First-principles data

According to PBEsol+DMFT, WHfNbO₆ (space group P1) (lattice fixed to that of WHfTiO₆) has an electronic heat capacity coefficient γ of 18.711 mJ/(mol K²).
At the PBEsol+DMFT level, beta-Mo$_{2}$N (+3.6% shear strain between [110] and [001]) shows an electronic heat capacity coefficient γ of 6.441 mJ/(mol K²).
At the PBEsol+DMFT level, CuPd$_{7}$ (space group Fm-3m) shows an electronic heat capacity coefficient γ of 46.896 mJ/(mol K²).
According to PBEsol+DMFT, CoMg$_{2}$Zn$_{3}$ (space group R-3m) has an electronic heat capacity coefficient γ of 10.032 mJ/(mol K²).
At the PBEsol+DMFT level, a (001) slab of DyGeTi (about 8 Å thick, with Sc for the outermost Dy) shows an electronic heat capacity coefficient γ of 10.884 mJ/(mol K²).
At the PBEsol+DMFT level, NbSn$_{2}$ (space group I4/mmm) shows an electronic heat capacity coefficient γ of 3.030 mJ/(mol K²).
According to PBEsol+DMFT, the (111) face of BCo$_{6}$Hf$_{2}$ (space group Fm-3m) (4.3 Å film) has an electronic heat capacity coefficient γ of 122.40 mJ/(mol K²).
At the PBEsol+DMFT level, SbVZr (space group I4/mmm) shows an electronic heat capacity coefficient γ of 5.151 mJ/(mol K²).
At the PBEsol+DMFT level, TaNiCuAl (space group F-43m) (on the lattice of TaIrCuAl) shows an electronic heat capacity coefficient γ of 4.892 mJ/(mol K²).
According to PBEsol+DMFT, AgNiI4 (space group C2) (+3% shear strain between [010] and [100]) has an electronic heat capacity coefficient γ of 25.344 mJ/(mol K²).
According to PBEsol+DMFT, Al$_{2}$CoLaLi (space group P4/mmm) has an electronic heat capacity coefficient γ of 8.645 mJ/(mol K²).
According to PBEsol+DMFT, Cl$_{2}$ORu (space group Immm) (at 2 GPa) has an electronic heat capacity coefficient γ of 2.916 mJ/(mol K²).
According to PBEsol+DMFT, 1T-NbTe2 (space group P-3m1) has an electronic heat capacity coefficient γ of 5.817 mJ/(mol K²). When NbTe2 (C2/m) is measured, the Sommerfeld coefficient is 3 mJ/(mol K²).
According to PBEsol+DMFT, FeMn$_{2}$Ni (space group I-4m2) has an electronic heat capacity coefficient γ of 45.76 mJ/(mol K²).
At the PBEsol+DMFT level, Mo$_{2}$O$_{8}$W (space group P-3m1) shows an electronic heat capacity coefficient γ of 7.92 mJ/(mol K²).
At the PBEsol+DMFT level, O$_{4}$Ti$_{3}$Zr$_{5}$ (space group Cm) shows an electronic heat capacity coefficient γ of 10.66 mJ/(mol K²).
According to PBEsol+DMFT, Fe$_{2}$Sb$_{3}$ (space group R-3c) (+0.75% biaxial strain in the (0001) plane) has an electronic heat capacity coefficient γ of 17.880 mJ/(mol K²).
According to PBEsol+DMFT, Ga$_{2}$Ni$_{2}$Sn (space group P-3m1) has an electronic heat capacity coefficient γ of 3.270 mJ/(mol K²).
At the PBEsol+DMFT level, C$_{2}$Fe (space group Cmmm) (on the lattice of FeB2) shows an electronic heat capacity coefficient γ of 10.728 mJ/(mol K²).
At the PBEsol+DMFT level, C$_{3}$NV$_{6}$ (space group R3) (on the lattice of Ta6C3N) shows an electronic heat capacity coefficient γ of 41.39 mJ/(mol K²).
At the PBEsol+DMFT level, Mg2Rh2P (space group P4/mbm) shows an electronic heat capacity coefficient γ of 5.430 mJ/(mol K²).
At the PBEsol+DMFT level, Cu$_{2}$Ir$_{5}$Ni (space group R-3m) shows an electronic heat capacity coefficient γ of 26.752 mJ/(mol K²).
At the PBEsol+DMFT level, Ba$_{2}$LiNi (space group R3m) shows an electronic heat capacity coefficient γ of 17.956 mJ/(mol K²).
At the PBEsol+DMFT level, Pt$_{2}$TaV (space group P4/mmm) shows an electronic heat capacity coefficient γ of 8.080 mJ/(mol K²).
At the PBEsol+DMFT level, CuNiTe (space group F-43m) (at 15 GPa) shows an electronic heat capacity coefficient γ of 3.462 mJ/(mol K²).
According to PBEsol+DMFT, NiRe$_{2}$Sn$_{3}$ (space group Cmmm) has an electronic heat capacity coefficient γ of 6.690 mJ/(mol K²).
According to PBEsol+DMFT, AuNi2Si (space group I4/mcm) has an electronic heat capacity coefficient γ of 6.416 mJ/(mol K²).
At the PBEsol+DMFT level, RuCo2Ni2 (space group R-3m) (+0.8% biaxial strain in the (0001) plane) shows an electronic heat capacity coefficient γ of 63.50 mJ/(mol K²).
At the PBEsol+DMFT level, Co$_{5}$Ge$_{6}$NiZr (space group Cmm2) (-1% biaxial strain in the (010) plane) shows an electronic heat capacity coefficient γ of 41.56 mJ/(mol K²).
According to PBEsol+DMFT, CuRuSc₄ (space group P4/mmm, tetragonal) has an electronic heat capacity coefficient γ of 9.918 mJ/(mol K²).
At the PBEsol+DMFT level, BaP$_{2}$Ti (space group R-3m) shows an electronic heat capacity coefficient γ of 2.104 mJ/(mol K²).
At the PBEsol+DMFT level, Mn2Ga2Si (space group P-3m1) shows an electronic heat capacity coefficient γ of 58.05 mJ/(mol K²).